Calculated properties

[HSE06+D3] Mg2Be2As2Te [R-3m]: unit-cell volume (hexagonal axes, 21 atoms) = 369.0 Å³